Within DFT-PBEsol, rhombohedral Cd3SnTe4 [R-3m, rhombohedral] (at the lattice parameters of Pb3SnTe4) is found to have a density of states within about 0.2 eV of the Fermi level of 0.232 states/eV per atom.
Within DFT-r2SCAN, Ba2MnSeO6 [P4/mmm] (remark: not the ground state) is found to have a density of states within about 0.2 eV of the Fermi level of 0.107 states/eV per atom, a spin polarisation near the Fermi level of 37.40 % and a largest spin moment on one atom of 3.069 μB.
Mo4IrPt3 [Amm2] was studied in DFT-PBEsol, where its density of states within about 0.2 eV of the Fermi level equals 0.599 states/eV per atom, its shear modulus (Hill average) equals 177.8 GPa, its Young's modulus (Hill average) equals 448.7 GPa, its Poisson's ratio (Hill average) equals 0.262, its longitudinal speed of sound in a polycrystal equals 5.812 km/s and its transverse speed of sound in a polycrystal equals 3.301 km/s.
MnCo5 [P4/mmm] was studied in DFT-r2SCAN, where its density of states within about 0.2 eV of the Fermi level equals 0.748 states/eV per atom, its spin polarisation near the Fermi level equals -54.02 % and its largest spin moment on one atom equals 3.100 μB.
Nb3Ir [Pm-3n] (+1% biaxial strain in the (001) plane) was studied in r2SCAN+SOC, where its density of states within about 0.2 eV of the Fermi level equals 0.570 states/eV per atom, its energy relative to the unstrained cell equals 5.215 meV/atom and its mean in-plane stress, positive in tension equals 4.828 GPa.
The (010) surface of Sc6Sb3AsSe2 [C2/m] (5.9 Å film) was studied in DFT-HSE06, where its density of states within about 0.2 eV of the Fermi level equals 0.414 states/eV per atom.
Within DFT (LDA), orthorhombic Ti4TaV3Mn2 [Amm2, orthorhombic] (under uniaxial strain of +2% in the [100] direction) is found to have a density of states within about 0.2 eV of the Fermi level of 1.459 states/eV per atom.
Within DFT-HSE06, orthorhombic RuPtCu2Al2 [Fmm2, orthorhombic] is found to have a density of states within about 0.2 eV of the Fermi level of 0.343 states/eV per atom.
Within r2SCAN+SOC, tetragonal Zr4TaC4 [I4/m, tetragonal] is found to have a density of states within about 0.2 eV of the Fermi level of 0.447 states/eV per atom.
rhombohedral BaAu [R-3m, rhombohedral] (at the lattice parameters of BaIr) was studied in DFT-HSE06 (remark: doubtful), where its density of states within about 0.2 eV of the Fermi level equals 0.612 states/eV per atom and its mean Fermi velocity equals 2.822 10⁵ m/s.
Within DFT (LDA), HfAuGeSi [P4/nmm] is found to have a density of states within about 0.2 eV of the Fermi level of 0.428 states/eV per atom.
Within SOGGA, ZrHfGa6 [P4/mmm] (remark: doubtful) is found to have a density of states within about 0.2 eV of the Fermi level of 0.459 states/eV per atom.
Within DFT (LDA), rhombohedral CrGeS2 [R-3m, rhombohedral] (remark: not the ground state) is found to have a density of states within about 0.2 eV of the Fermi level of 0.647 states/eV per atom, a mean Fermi velocity of 3.350 10⁵ m/s, a spin polarisation near the Fermi level of 67.59 % and a largest spin moment on one atom of 2.637 μB.
Within optPBE-vdW, a (11-20) slab of trigonal TaNb2VN4 [P3m1, trigonal] (7.2 Å thick film) is found to have a density of states within about 0.2 eV of the Fermi level of 0.460 states/eV per atom, a spin polarisation near the Fermi level of -13.89 % and a largest spin moment on one atom of 0.732 μB.
Within WC, tetragonal lanthanum monobismuthide [P4/mmm, tetragonal] (remark: doubtful) is found to have a density of states within about 0.2 eV of the Fermi level of 0.488 states/eV per atom and a mean Fermi velocity of 3.590 10⁵ m/s.
WTa4C5 [R3m] was studied in DFT-PBEsol, where its density of states within about 0.2 eV of the Fermi level equals 0.446 states/eV per atom.
A (111) slab of cubic Y3Al [Pm-3m, cubic] (10.9 Å thick film) was studied in optPBE-vdW, where its density of states within about 0.2 eV of the Fermi level equals 1.437 states/eV per atom.
monoclinic ordered Zr0.5Ti0.5Se1.5Te0.5 [Cm, monoclinic] (-3% equibiaxial strain in (100), other strain components zero) was studied in DFT (LDA), where its density of states within about 0.2 eV of the Fermi level equals 0.274 states/eV per atom.
Within WC, orthorhombic MoIr5 [Cmmm, orthorhombic] (at the lattice parameters of CrIr5) is found to have a density of states within about 0.2 eV of the Fermi level of 0.708 states/eV per atom.
hexagonal ScHfN2 [P63/mmc, hexagonal] was studied in DFT-r2SCAN, where its density of states within about 0.2 eV of the Fermi level equals 0.284 states/eV per atom and its energy relative to the P4/mmm structure equals 84.55 meV/atom.
Within DFT (LDA), hexagonal CrCoGe [P63/mmc, hexagonal] is found to have a density of states within about 0.2 eV of the Fermi level of 1.267 states/eV per atom, a spin polarisation near the Fermi level of 36.57 %, a largest spin moment on one atom of 1.296 μB, a magnetocrystalline anisotropy (positive for an easy axis) of 0.016 meV/atom, a magnetocrystalline anisotropy per volume (positive for an easy axis) of 0.220 MJ/m³ and an orbital moment of the most magnetic element of -0.013 μB.
Within DFT-r2SCAN, cubic Ca2ZrFeO6 [Fm-3m, cubic] (at the lattice parameters of Ba2ZrFeO6) is found to have a density of states within about 0.2 eV of the Fermi level of 0.157 states/eV per atom, a spin polarisation near the Fermi level of 100 % and a largest spin moment on one atom of 3.509 μB.
rhombohedral Sr2NiCu [R3m, rhombohedral] was studied in rSCAN, where its density of states within about 0.2 eV of the Fermi level equals 0.741 states/eV per atom.
The (101) surface of ScMo2Al4 [I4/mmm] (12.3 Å film) was studied in SG4, where its density of states within about 0.2 eV of the Fermi level equals 0.498 states/eV per atom.